DFT results

With PET-MAD-S 1.6 (machine-learned potential), we obtain for Ti2WC2Si (P3m1) a bulk modulus K of 190 GPa.
With RPA+ on r2SCAN's orbitals, we obtain for K migration by the vacancy mechanism in K2S (antifluorite, charge -1) (remark: not checked against measurements) a migration barrier for a nearest-neighbor hop of 3.70 Å of 0.30 eV.
Calculations on defect chalcopyrite ZnGa2Te4 (I-4) with r2SCAN+rVV10 yield a mean onsite force constant of the zinc atoms of 83 N/m, a mean onsite force constant of the gallium atoms of 127 N/m and a mean onsite force constant of the tellurium atoms of 113 N/m.
With r2SCAN+U, we obtain for Bi3FeO7 (P21) (at 600 kelvin) a lattice contribution to the thermal conductivity along a within one grain of size 100 nm of 1.1 W m⁻¹ K⁻¹, a lattice thermal conductivity κ_L of an individual 100 nm crystallite along the b axis of 1.2 W m⁻¹ K⁻¹ and a c-axis lattice thermal conductivity of a single 100 nm grain of 1.0 W m⁻¹ K⁻¹.
Calculations on U2TiS5 (Pnma) with r2SCAN yield a heat of formation of -1.77 eV atom⁻¹.
With r2SCAN+rVV10, we obtain for C7H7ClCuN (P21/c) a 2p orbital population per N atom (occupied states) of 3.6, a barycentre of the filled part of the N 2p band referenced to the valence band edge E_v of -5.30 eV, a 1s orbital population per H atom (occupied states) of 0.7, a barycentre of the filled part of the H 1s band referenced to the valence band edge E_v of -6.37 eV, a 3d orbital population per Cu atom (occupied states) of 9.5 and a barycentre of the filled part of the Cu 3d band referenced to the valence band edge E_v of -1.38 eV.
Calculations on In4ICl3 (Cmmm) with r2SCAN+rVV10 yield a m_h* along c of 0.23 mₑ, a m_h* along a of 0.23 mₑ and a hole mass along the b-axis of 0.47 mₑ.
With PBEsol, we obtain for a thin (001)-oriented layer of Pb8Te (thickness ≈ 10 Å, Sr substituted for the outermost Pb) a mean nearest-neighbour distance of 3.171 Å, a thickness excluding van der Waals radii of 10.05 Å and a substituent–host nearest-neighbor distance in the film of 3.204 Å.
With r2SCAN+U, we obtain for Ba4Mn2O7 (Cmce) a specific heat at constant volume at 298 K of 0.359 J g⁻¹ K⁻¹.
With r2SCAN, we obtain for Fe4Al (I4/m) a ρ of 6.83 g/cm^3, a decomposition energy (negative if stable) of 68 meV per atom, a cohesive energy of 4.54 eV atom⁻¹ and a density of states at the Fermi level of 0.64 per eV per atom.
With r2SCAN, we obtain for NiCu3 (P-6m2) a nickel 3d density of states at the Fermi energy per eV per nickel atom of 0.91 and a copper 3d density of states at the Fermi energy per eV per copper atom of 0.099.
With r2SCAN, we obtain for MnB4 (Pnnm) (at 600 kelvin) a heat-carrier mean free path (median) of 37 nm, a median group velocity of heat-carrying phonons of 6.6 km/s and a median phonon lifetime (heat-carrying modes) of 5.9 ps.
Calculations on Cr_{Zn} in chalcopyrite ZnSiP2 (I-42d) (at the allowed chemical potentials that minimize its formation energy) with r2SCAN with HSE06 band edges yield a defect formation energy at mid-gap of 0.95 eV.
With r2SCAN, we obtain for Zr2Ti4Au3N3 (C2/c) a 2p orbital population per N atom (occupied states) of 4.1 and a nitrogen 2p band centre (filled states only, Fermi level at zero) of -5.36 eV.
Calculations on MgAu5 (P-62m) with HSE06 yield a calculated E_gap of 0.00 eV.
Calculations on Zn3SeTe2 (Imm2) with Stillinger-Weber (force field) yield a lowest optical phonon frequency at Γ (imaginary shown as negative) of 76.48 cm⁻¹.